Computed values

DFT (LDA) run on orthorhombic cesium lead tribromide finished: unit cell volume (Z = 4) = 687.7 Å³
PET-OMat-S (machine-learned potential) run on monoclinic AlIn3PAs3 (space group Cm, no. 8) finished: volume of the conventional unit cell = 350.0 Å³, number of formula units Z = 2
DFT-r2SCAN run on triclinic LiSb3O4Br2 (space group P1, no. 1) finished: unit cell volume (Z = 1) = 187.0 Å³
DFT-PBE run on monoclinic ZrTi3N4 (space group C2/m, no. 12) finished: unit cell volume = 164.2 Å³, number of atoms in the cell = 16
r2SCAN+U run on RbLiMnO3 (space group Cmcm) finished: volume of the unit cell (Z = 4) = 300.7 Å³
rev-vdW-DF2 run on Sr2Ga2S5 (space group P-3m1) finished: unit-cell volume (Z = 1) = 222.6 Å³
DFT-r2SCAN run on orthorhombic potassium calcium trifluoride (space group Pnma, no. 62) finished: unit cell volume (Z = 4) = 331.0 Å³, volume per atom = 16.55 Å³
DFT-r2SCAN run on trigonal Pt2CuAl3 (space group P-3m1, no. 164) finished: cell volume V (Z = 1) = 83.70 Å³
DFT-PBEsol run on rhombohedral Na2Mn3TaO8 (space group R-3m, no. 166) (remark: not the ground state) finished: cell volume (hexagonal axes) = 497.2 Å³, number of formula units Z = 3, volume per atom = 11.84 Å³
DFT-PBEsol run on rhombohedral In2PSb (space group R3m, no. 160) finished: volume of the unit cell (hexagonal axes, 24 atoms) = 715.8 Å³
PET-MAD-S 1.6 (machine-learned potential) run on monoclinic Pb2CdS2Se (space group C2/m, no. 12) finished: unit-cell volume = 611.6 Å³, number of atoms in the cell = 24, volume per atom = 25.48 Å³
DFT-r2SCAN run on trigonal In5AlAs4Sb2 (space group P3m1, no. 156) finished: unit cell volume (Z = 1) = 356.2 Å³, volume per atom = 29.68 Å³
DFT-PBEsol run on hexagonal CaGaAsO (space group P63mc, no. 186) finished: cell volume V (8 atoms) = 148.7 Å³
MACE-MPA-0 (machine-learned potential) run on cubic IrPt3Si8 (space group Pm-3m, no. 221) finished: unit cell volume (Z = 1) = 194.8 Å³
DFT-PBEsol run on cubic Sr4Te3O (space group Pm-3m, no. 221) finished: unit cell volume = 261.1 Å³, number of atoms in the cell = 8
PET-OMAD-S (machine-learned potential) run on K4ICl7 (space group P1) finished: unit cell volume = 400.4 Å³, number of formula units Z = 1, volume per atom = 33.37 Å³